Computed values

monoclinic TiHfY₂N₂O₄ in C2 / r²SCAN+D3(BJ) (remark: doubtful: the cell and its end members may not have kept one structure) / mixing energy relative to YTiNO$_{2}$ and YHfNO$_{2}$ in the I212121 structure 8.461 meV per atom